WC gives KTlO (C2/m) a cell volume V of 279.8 Å³ and a number of atoms in the cell of 12.
HISS gives PtCu2Al (P4/mmm) a cell volume V (Z = 1) of 52.47 Å³.
PBE gives BaRu5P3 (Cmcm) a cell volume V (36 atoms) of 592.2 Å³ and a volume per atom of 16.45 Å³.
LDA predicts that rock salt strontia (Fm-3m) has a cell volume V (8 atoms) of 130.9 Å³.
LDA predicts that PbCd4Te4Se (Imm2) has a cell volume V (Z = 2) of 685.5 Å³.
PBEsol predicts that MgWN2 (P6_3/mmc) has a cell volume V of 76.99 Å³, a number of formula units Z of 2 and a volume per atom of 9.623 Å³.
r2SCAN predicts that Zr6BN4 (C2/m) has a cell volume V of 301.6 Å³, a number of atoms in the cell of 22 and a volume per atom of 13.71 Å³.
r2SCAN+rVV10 predicts that vanadium(III) bromide (P6_3/mcm) has a cell volume V (Z = 2) of 223.2 Å³ and a volume per atom of 27.90 Å³.
PBEsol0 predicts that spinel nickel germanate has a cell volume V of 541.0 Å³ and a number of formula units Z of 8.
r2SCAN predicts that Cr6Pt (P4/mmm) has a cell volume V (Z = 12) of 1127 Å³.
HSE06 predicts that PtZnGe4N4 (P4_2/mcm) has a cell volume V (Z = 2) of 634.7 Å³.
r2SCAN gives Ca5V3O13 (P63/m) a cell volume V (Z = 2) of 580.0 Å³ and a volume per atom of 13.81 Å³.
r2SCAN predicts that marcasite ruthenium diphosphide has a cell volume V of 87.33 Å³ and a number of formula units Z of 2.
r2SCAN+rVV10 gives Ta3TeCl7 (P-3m1) a cell volume V (Z = 2) of 516.6 Å³.
r2SCAN predicts that La2MoO6 (I4_1/acd) has a cell volume V (72 atoms) of 1081 Å³.
PBE predicts that Li2GaAlTe4 (I-4) has a cell volume V (16 atoms) of 491.8 Å³.
PET-OMat-S+D3(BJ) (machine-learned potential) gives Rb2CaMgBi2 (P-4m2) a cell volume V of 228.1 Å³ and a number of formula units Z of 1.
PBE+D3(BJ) predicts that In4TeSe2S (R3m) has a cell volume V (hexagonal axes) of 718.1 Å³, a number of atoms in the cell of 24 and a volume per atom of 29.92 Å³.
PBEsol gives PdNi6Au2In3 (P3m1) a cell volume V of 171.4 Å³ and a number of formula units Z of 1.
r2SCAN predicts that Mg2Cu3Ga2 (C2/m) has a cell volume V (14 atoms) of 215.0 Å³.
r2SCAN gives PtHg4 (Im-3m) a cell volume V (Z = 2) of 248.0 Å³.
r2SCAN+rVV10 gives ScRuP (P-62m) a cell volume V (Z = 3) of 133.8 Å³.
HSE06 gives BaN3Cl (P21/m) a cell volume V (Z = 2) of 196.4 Å³.
HSEsol predicts that Pt4Pd3Si (I4/mmm) has a cell volume V of 227.8 Å³, a number of atoms in the cell of 16 and a volume per atom of 14.24 Å³.
r2SCAN gives Pt15Sc16SbO56 (R-3m) a cell volume V (hexagonal axes) of 2896 Å³ and a number of formula units Z of 3.
LDA gives Hg2Ag3 (C2/m) a cell volume V of 178.5 Å³ and a number of formula units Z of 2.
LDA gives MgScS2 (R-3m) a cell volume V (hexagonal axes, Z = 3) of 203.9 Å³.
MACE-MPA-0 (machine-learned potential) gives Hf2ZrNi4Si4 (Immm) a cell volume V of 313.1 Å³, a number of formula units Z of 2 and a volume per atom of 14.23 Å³.
PBEsol predicts that Sc4Ta2BC3 (P1) has a cell volume V (Z = 1) of 146.0 Å³.
LAK gives δ-NaAsSe2 a cell volume V of 1761 Å³ and a number of formula units Z of 16.
PET-OMat-S (machine-learned potential) predicts that K5AgSe3 (P-62m) has a cell volume V of 340.1 Å³ and a number of formula units Z of 1.
r2SCAN gives HfMoC2 (R-3m) a cell volume V (hexagonal axes) of 135.4 Å³ and a number of formula units Z of 3.